{"formula": "monoclinic double perovskite Sr₂LuTaO₆", "xc": "DFT-r2SCAN", "volume of the conventional unit cell [Å³]": 275.4, "number of formula units Z": 2, "volume per atom [Å³]": 13.77}